First-principles data

Task: estimate the DFT (r2SCAN) result for Be1 Cd4 Mg1 Se6 in P3m1.
Answer: volume 26.6 Å3/atom

Task: estimate the r2SCAN+U and HSE06 result for Sr3Mn2NbO9 in P-3m1.
Answer: static relative permittivity 33.4

Task: estimate the r2SCAN+U result for Ba2ErCu3O6 in P4/mmm.
Answer: ⟨q_Bader⟩(Ba) 1.53 e, ⟨q_Bader⟩(Er) 2.21 e, ⟨q_Bader⟩(Cu) 0.86 e and ⟨q_Bader⟩(O) -1.31 e

Q: What does DFT (r2SCAN) give for Rh2 Sc1 Ti1 in P4/mmm (remark: elastically unstable)?
A: The theoretical density is 7.94 g/cm³.

Q: What does DFT (r2SCAN) give for Mo3 Nb1 V2 in P4/mmm?
A: The N_4d(E_F) of Nb in states/(eV·Nb atom) is 0.41, the N_3d(E_F) of V in states/(eV·V atom) is 0.60 and the N_4d(E_F) of Mo in states/(eV·Mo atom) is 0.50.

Q: What does DFT (PBEsol) give for BaCu3O4 in Cmmm (+1.5% uniaxial strain along [001]) (remark: without LO-TO splitting)?
A: The top zone-centre optical mode is 551 cm-1.

Task: estimate the PBEsol+U+V result for K3 Nb2 O9 Os1 in Cmcm (element: Os).
Answer: average linear-response Hubbard U 4.84 eV, average metal–ligand intersite Hubbard V from linear response 1.47 eV and d-orbital contribution to the valence band maximum from PBEsol+U+V 31 %

Q: What does DFT (r2SCAN) give for Bi1 Co2 Ho5 in I4/mcm?
A: The C11 is 84.8 GPa, the C12 is 43.4 GPa, the C13 is 48.7 GPa, the C33 is 65.5 GPa, the C44 is 35.6 GPa and the C66 is 23.4 GPa.